Simulation summary

Q: What does r2SCAN+rVV10 give for AcHTe (P$\bar{6}$m2, no. 187)?
A: The volume is 25.4 Å³ per atom.

Q: What does r2SCAN+rVV10 give for Pmmn RuB2(001) on I41md NbAs(001)?
A: The shortest film–substrate distance is 2.29 Å.

Q: What does HSE06 give for a (110)-cut slab of Pt$_8$Pd (roughly 12 Å in thickness, a {100} face of the cubic parent, outermost platinum substituted with nickel)?
A: The workfunction is 3.80 eV.

Task: estimate the r2SCAN result for the a-ZrO$_2$/crystalline Hf$_3$AlC$_4$ interface, with 2 O/nm² at the interface (remark: a learned potential made the glass; this method failed its lab check).
Answer: Φ$_m$,eff 3.464 eV

Task: estimate the r2SCAN+rVV10 result for Au$_2$SiTe$_4$ (I$\bar{4}$2m, no. 121).
Answer: Si quadrupolar asymmetry parameter η$_Q$ 0.00, V$_{zz}$(Te) -26.6 ×10²¹ V/m² and Te quadrupolar asymmetry parameter η$_Q$ 0.85

Q: What does r2SCAN give for ZnGeAsP (R3m, no. 160)?
A: The average vibrational frequency of the zinc atoms is 152 1/cm, the average vibrational frequency of the germanium atoms is 185 1/cm, the average vibrational frequency of the arsenic atoms is 171 1/cm and the average vibrational frequency of the phosphorus atoms is 309 1/cm.

Task: estimate the r2SCAN + SOC result for electron carriers in cuspidine-type La$_4$Ga$_2$O$_9$.
Answer: absolute Seebeck coefficient S(T = 300 K) at doping level N = 1e+18 cm⁻³ -414 μV/K, absolute Seebeck coefficient S(T = 300 K) at doping level N = 1e+19 cm⁻³ -222 μV/K and absolute Seebeck coefficient S(T = 300 K) at doping level N = 1e+20 cm⁻³ -78 μV/K

Task: estimate the r2SCAN result for NbAgZn$_2$ (P4/mmm, no. 123) (remark: metallic, and in good metals electrons carry most of the heat).
Answer: electronic thermal conductivity from the Wiedemann–Franz law at 300 K 57 W/m·K, B/G ratio 2.44, longitudinal wave speed c$_L$ 4.79 km s⁻¹, transverse sound velocity 2.47 km s⁻¹, average sound velocity 2.76 km s⁻¹, θ$_D$ 329 K and amorphous limit of the lattice thermal conductivity 0.86 W/m·K

Q: What does r2SCAN give for CaMg$_2$Pd$_2$Sn$_2$ (R$\bar{3}$m, no. 166)?
A: The V$_{zz}$(Ca) is 0.15 ×10²¹ V/m², the Ca quadrupolar asymmetry parameter η$_Q$ is 0.00, the size of the Ca NMR quadrupolar coupling C$_Q$ is 0.153 MHz, the frequency of the uppermost Ca NQR line is 0.033 MHz, the V$_{zz}$(Mg) is 0.90 ×10²¹ V/m² and the Mg quadrupolar asymmetry parameter η$_Q$ is 0.00.

Q: What does r2SCAN + SOC give for holes in SrMgB$_2$O$_5$ (P2$_1$/c, no. 14) (remark: The holes are so heavy that they may hop rather than move in bands, which the calculation assumes)?
A: The absolute Seebeck coefficient S(T = 900 K) at doping level N = 1e+18 cm⁻³ is 826 μV/K, the absolute Seebeck coefficient S(T = 900 K) at doping level N = 1e+19 cm⁻³ is 628 μV/K, the absolute Seebeck coefficient S(T = 900 K) at doping level N = 1e+20 cm⁻³ is 429 μV/K and the absolute Seebeck coefficient S(T = 900 K) at doping level N = 1e+21 cm⁻³ is 232 μV/K.

Q: What does r2SCAN give for BaCa$_2$La (R3m, no. 160)?
A: The magnetization is 0.042 T and the spin polarisation at the Fermi level is 2 %.

Q: What does HSE06 give for NaCaB$_5$O$_6$(OH)$_6$·5H$_2$O (P$\bar{1}$, no. 2)?
A: The theoretical E$_{gap}$ is 7.18 eV.